DFT results

Compound & Functional & Areal energy density of the interface [J/m²] \\
\hline
InP (110)/PdIn interface & r²SCAN & 0.796 \\
Si (100)/ZrSi interface, with In segregated at the interface & r²SCAN & 1.56 \\
Ge (100)/NiAl interface & r²SCAN & 1.24 \\
α-Ga$_{2}$O$_{3}$ (0001)/Ru interface & r²SCAN & 2.80 \\
GaP (110)/Os interface & r²SCAN & 1.56 \\